r²SCAN run on Pd5Pt7 (C2/m) finished: average QTAIM atomic volume of Pd = 14.1 Å³, average QTAIM atomic volume of Pt = 16.0 Å³